DFT results

With LDA+SOC, we obtain for rhombohedral Ta3W3Au2 (space group R-3, No. 148) (superlattice with 2/2 periodicity) an electronic density of states near the Fermi level (within about 0.4 eV) of 0.898 states/eV per atom.
Calculations on hexagonal ZrNiAgAl (space group P-6m2, No. 187) with EAM (force field) (remark: without LO-TO splitting) yield a top zone-centre optical mode of 273 cm⁻¹.
With r2SCAN with HSE06 band edges, we obtain for Ge vacancy in Be2GeSiAs4 (space group I-4) an ε(1+/0) − Ev of 0.37 eV, a donor ionization energy (1+/0) of 0.89 eV, an ε(0/2-) − Ev of 1.12 eV and an Ec − ε(0/2-) of 0.13 eV.
Calculations on Tl2MgCl3F (space group Immm) with r2SCAN+rVV10 yield a mean net atomic charge of Tl from Bader analysis of 0.75 e, a mean net atomic charge of Mg from Bader analysis of 1.77 e, a mean net atomic charge of Cl from Bader analysis of -0.78 e and a mean net atomic charge of F from Bader analysis of -0.91 e.
Calculations on rhombohedral C12H24Br2N6S3Zn (space group R3, No. 146) with r2SCAN+rVV10 yield an elastic tensor component C15 of 0.4 GPa.
With PBEsol+SOC, we obtain for B2 TiOs (space group Pm-3m, No. 221) an energy below which phonons contribute half of the electrical resistivity at 77 K of 20 meV.
Calculations on tetragonal CoPtNi2Al4 (space group P4mm, No. 99) with SevenNet-0 (machine-learned potential) yield a bulk elastic modulus of 169 GPa.
With r²SCAN, we obtain for tetragonal MoSi2C3 (space group I-4m2, No. 119) a bulk elastic modulus of 221 GPa.